Simulation summary

Task: estimate the revPBE result for Fe2MnSi (Fm-3m).
Answer: conventional cell volume (Z = 4) 177.6 Å³ and volume per atom 11.10 Å³